rhombohedral Fe2Sb in R-3m, no. 166 | r2SCAN | unit-cell volume (hexagonal axes, 54 atoms) 861.8 Å³
monoclinic Ga3AlO6 in Cm, no. 8 | r2SCAN | unit-cell volume 204.0 Å³ | number of formula units Z 2
orthorhombic Y2NiRuAl in Imm2, no. 44 | r2SCAN | unit-cell volume (10 atoms) 193.9 Å³
orthorhombic BaCaPt2O6 in Amm2, no. 38 | PBEsol | unit-cell volume 248.1 Å³ | number of atoms in the cell 20 | volume per atom 12.40 Å³
Cr3Rh2O12 in Pbcn | r2SCAN+U | unit-cell volume 959.5 Å³ | number of atoms in the cell 68
monoclinic ZnHfMoO6 in P21/c, no. 14 | r2SCAN | unit-cell volume 410.4 Å³ | number of atoms in the cell 36
tetragonal Nb2VRh in P4/mmm, no. 123 | HSE06 | unit-cell volume 62.00 Å³ | number of atoms in the cell 4 | volume per atom 15.50 Å³
monoclinic NiPtAu2 in P2/m, no. 10 | MACE-MPA-0 (machine-learned potential) | unit-cell volume (4 atoms) 63.20 Å³